Calculated properties

compound & space group & system & functional & remark & result \\
\hline
tetragonal SrMgIn$_{3}$ & I$\bar{4}$m2, tetragonal & - & r²SCAN & - & vibrational free energy (50 K) 20 meV/atom; vibrational free energy (100 K) 13 meV/atom; vibrational free energy (200 K) -15 meV/atom; vibrational free energy (298 K) -55 meV/atom; vibrational free energy (600 K) -222 meV/atom; vibrational free energy (1000 K) -502 meV/atom \\
rhombohedral LaWN$_{3}$ & - & - & HSE06 & - & net magnetic moment 0.00 μB per atom \\
orthorhombic InAlN$_{2}$(100) surface & Pna2$_{1}$, orthorhombic & 8.6 Å thick layer & optB88-vdW & - & surface ionization energy 5.57 eV \\
Ruddlesden-Popper Ba$_{3}$Zr$_{2}$S$_{7}$(100) surface & I4/mmm, tetragonal & outermost layer Ba$_{3}$Zr$_{2}$S$_{7}$, subsurface Ba$_{3}$Zr$_{2}$S$_{7}$, from the bulk band edges & r²SCAN+rVV10 & - & surface ionization energy 4.97 eV \\
triclinic C$_{15}$H$_{16}$BrNO$_{5}$ & P$\bar{1}$, triclinic & - & r²SCAN+rVV10 & - & formation energy -0.20 eV per atom \\
Ni2In-type CaH$_{2}$ & - & - & HSE06+SOC & - & undoped Seebeck coefficient (a, 900 K) 407 μV/K; undoped Seebeck coefficient (c, 900 K) -717 μV/K \\
monoclinic LiBa$_{2}$ReN$_{4}$ & P2$_{1}$/m, monoclinic & T/K = 600 & r²SCAN & - & lattice thermal conductivity 1.6 W/(m K); isotopically pure lattice thermal conductivity 1.6 W/(m K); lattice thermal conductivity in 100 nm grains 1.4 W/(m K); lattice thermal diffusivity 0.73 mm²/s; isochoric heat capacity 2.21 MJ/(m³ K); heat capacity weighted anharmonic linewidth percent of frequency 4.1 \\
triclinic C$_{12}$H$_{36}$Br$_{8}$N$_{6}$O$_{2}$Pd$_{3}$ & P$\bar{1}$, triclinic & - & r²SCAN+rVV10 & - & mean electron effective mass 3.60 electron masses \\
glassy Ge–Sb–Te–S (18 at.% Ge, 42 at.% Sb, 17 at.% Te and 23 at.% S) & - & - & r²SCAN+rVV10 & a learned potential made the glass & density 5.211 g/cm³; Young's modulus 27.947 GPa; mean coordination 2.893; mean bond length 2.679 Å; formation energy -0.021 eV/atom \\
AgNiCoF6 & C2/c & - & r²SCAN+U and HSE06 & - & electronic permittivity 2.97; ionic permittivity 3.61; refractive index 1.72; birefringence 0.063; reflectance below the gap 0.071; electronic polarisability 11.3 Å³ per formula unit \\
rhombohedral CuSc$_{2}$SeS$_{3}$ & R$\bar{3}$m, rhombohedral & - & HSE06 & - & computed band gap 0.00 eV \\
BaSnNb2O8 & C2/m & - & r²SCAN+SOC & - & valence spin splitting 0.00 meV; valence spin splitting coefficient α 0.00 eV Å; conduction spin splitting 0.00 meV; conduction spin splitting coefficient α 0.00 eV Å \\
triclinic MnPt$_{3}$Ge & P$\bar{1}$, triclinic & - & r²SCAN & - & resistivity times mean free path along worst axis 30.4 ×10⁻¹⁶ Ω m² \\
orthorhombic BaIn$_{2}$Sb$_{4}$ & Pnma, orthorhombic & - & strained cells' stresses (r²SCAN) & - & longitudinal modulus, as AMSET was given it 61 GPa \\
chalcopyrite AgAlSe2 & I-42d & +2% uniaxial strain along [001], other dimensions held & GGA-PBEsol & - & lowest optical phonon at the zone centre (negative if imaginary) 30.05 cm⁻¹ \\
tetragonal Ce$_{3}$Cu$_{4}$As$_{4}$O$_{2}$ & I4/mmm, tetragonal & - & HSE06 & - & computed band gap 0.00 eV \\
orthorhombic V$_{3}$W$_{2}$Mo & Cmmm, orthorhombic & - & r²SCAN & - & field gradient Vzz (Mo) -3.87 ×10²¹ V/m²; field gradient's asymmetry (Mo) 0.98; quadrupole coupling size (Mo) 2.06 MHz; highest NQR line (Mo) 0.547 MHz \\
InGa2PaBr8 & P2/m & - & r²SCAN+SOC & - & valence spin splitting 0.00 meV; valence spin splitting coefficient α 0.00 eV Å; conduction spin splitting 0.00 meV; conduction spin splitting coefficient α 0.00 eV Å \\
trigonal Ga$_{8}$Bi$_{4}$As$_{3}$Sb & P3m1, trigonal & - & r²SCAN & - & formation energy -0.13 eV per atom \\
cubic ZrTi$_{3}$N$_{4}$ & Pm$\bar{3}$m, cubic & - & r²SCAN & - & formation energy -1.91 eV per atom \\
monoclinic Mg$_{2}$CuGe$_{2}$ & C2/m, monoclinic & - & r²SCAN & - & shear modulus 23.7 GPa; Young's modulus 64.4 GPa; Poisson ratio 0.36; density 4.87 g/cm³; hydrostatic bulk modulus 74.1 GPa; universal anisotropy index 5.9 \\
gamma-InSe & R3m, rhombohedral & H interstitial defect (H$_\text{i}$) & the study of a defect in HSE06 (with r²SCAN+rVV10's lattice and size correction) & - & defect's donor level by HSE06, below the conduction-band bottom 0.35 eV; defect's acceptor level by HSE06, above the valence-band top 0.80 eV; defect's deepest level by HSE06, from the nearer band edge 0.35 eV; formation energy of interstitial H⁺ at the valence-band top, from H2 gas, by HSE06 1.16 eV \\
trigonal Ba$_{2}$N & P$\bar{3}$m1, trigonal & - & r²SCAN+rVV10 & - & states at the Fermi level 0.60 per eV per atom \\
LuIn3GaN5 & R3m & - & BLYP & - & computed band gap 0.17 eV \\